With rev-vdW-DF2, we obtain for HfVTe4 (P2/m) a unit cell volume (Z = 1) of 164.2 Å³.

With DFT-PBEsol, we obtain for tetragonal BiCdCs (No. 129) a conventional cell volume (6 atoms) of 225.3 Å³.

With vdW-DF-cx, we obtain for Li2TiCl6 (C2/m) a unit cell volume of 386.3 Å³ and a number of formula units Z of 2.

Calculations on rhombohedral potassium hexafluoroosmate(V) (KOsF6) (No. 148) with DFT-r2SCAN yield a conventional cell volume (hexagonal axes) of 346.8 Å³ and a number of formula units Z of 3.

With DFT-r2SCAN, we obtain for Zr4Ag (I4/mmm) a unit cell volume of 219.4 Å³ and a number of atoms in the cell of 10.

With r²SCANh, we obtain for tetragonal As8Ba8CuF8Zn7 (No. 119) a unit cell volume (64 atoms) of 1363 Å³.

Calculations on monoclinic Ge2HfSi2Ti (No. 5) with DFT-r2SCAN yield a volume of the unit cell (12 atoms) of 190.7 Å³ and a volume per atom of 15.89 Å³.

Calculations on rhombohedral Ag2GaSr4 (No. 166) with DFT-r2SCAN yield a cell volume V (hexagonal axes) of 705.8 Å³, a number of atoms in the cell of 21 and a volume per atom of 33.61 Å³.